First-principles data

DFT-PBEsol gives Zr3C2O in C2/m a volume of the unit cell of 299.2 Å³ and a number of formula units Z of 4. r2SCAN+rVV10 gives Sr2Sn2N in P2_1/m a volume of the unit cell of 272.4 Å³ and a number of formula units Z of 2. r2SCAN+rVV10 predicts that Ti2S2SeTe in P3m1 has a volume of the unit cell of 132.6 Å³ and a number of formula units Z of 1. r2SCAN+D3(BJ) gives Al2SiGeP2 in Cm a volume of the unit cell of 248.9 Å³ and a number of formula units Z of 2.